Computed values

DFT (r2SCAN) run on TaRhGe (P-6m2) finished: unit cell volume = 45.51 Å³, number of atoms in the cell = 3
PBE0 run on ThOS (thorium oxysulfide) (P4/nmm, #129) finished: volume of the conventional unit cell = 105.8 Å³, number of atoms in the cell = 6
DFT (r2SCAN) run on Cs2Li2TiO4 (P-1, #2) finished: unit-cell volume = 307.1 Å³, number of formula units Z = 2
BEEF-vdW run on BaV2O6·H2O (P212121, #19) finished: unit cell volume (Z = 4) = 707.5 Å³
DFT (PBEsol) run on Ba6SnGeO2 (Fm-3m, #225) finished: volume of the unit cell (40 atoms) = 1225 Å³
DFT (LDA) run on Sr2TiGaN (P4/mmm, #123) finished: cell volume V (Z = 1) = 109.8 Å³
MACE-MPA-0+D3(BJ) (machine-learned potential) run on hydrophilite (calcium chloride) finished: unit-cell volume (Z = 2) = 164.1 Å³, volume per atom = 27.35 Å³
PET-OMat-S (machine-learned potential) run on Lu2NBi (P4/nmm) finished: unit cell volume (Z = 2) = 176.7 Å³
hybrid DFT (HSE06) run on Ba3Sr2ZnO6 (C2, #5) finished: unit cell volume (Z = 2) = 439.1 Å³
DFT (PBEsol) run on Pt2BeGa2 (P-3m1, #164) finished: unit cell volume (Z = 1) = 73.60 Å³
SevenNet-l3i5 (machine-learned potential) run on HfSi2N4 (Cc, #9) finished: unit cell volume = 305.4 Å³, number of atoms in the cell = 28, volume per atom = 10.91 Å³
DFT (LDA) run on Mg2ZnO3 (P21/m) finished: unit cell volume = 130.2 Å³, number of atoms in the cell = 12
hybrid DFT (HSE06) run on BiCuO2 (R-3m, #166) finished: cell volume V (hexagonal axes, Z = 3) = 206.2 Å³
DFT (r2SCAN) run on IrPd4In5 (Cmmm, #65) finished: conventional cell volume (20 atoms) = 345.8 Å³
DFT (r2SCAN) run on Sr5Ga6O14 (Cmc21) finished: unit-cell volume = 1477 Å³, number of atoms in the cell = 100
PET-OMat-S (machine-learned potential) run on hexagonal BaZrSe3 (P63/mmc) finished: cell volume = 290.3 Å³, number of atoms in the cell = 10
r2SCAN+U+rVV10 run on Ni3Si2O5(OH)4 (nickel silicate hydroxide) (P31m, #157) finished: conventional cell volume (Z = 1) = 174.1 Å³, volume per atom = 9.670 Å³
MACE-MPA-0+D3(BJ) (machine-learned potential) run on YNbO4 (yttrium niobate) (P21, #4) finished: unit cell volume (12 atoms) = 146.7 Å³
vdW-DF run on MgGeAs2 (I-42d) finished: conventional cell volume (Z = 4) = 436.2 Å³
TPSS run on ZrIn2Ga (I4/mmm, #139) finished: volume of the unit cell (Z = 2) = 163.8 Å³
MS-B86bl run on CaPtP (P63/mmc, #194) finished: conventional cell volume = 122.2 Å³, number of atoms in the cell = 6, volume per atom = 20.36 Å³
MACE-MPA-0 (machine-learned potential) run on PtPdIn (C2/m, #12) finished: unit cell volume = 204.2 Å³, number of formula units Z = 4
DFT (LDA) run on PuOsB4 (Cmmm, #65) (remark: not the ground state) finished: cell volume (24 atoms) = 235.0 Å³
DFT (r2SCAN) run on ZnBe2Se3 (Cc, #9) finished: unit cell volume = 453.6 Å³, number of formula units Z = 4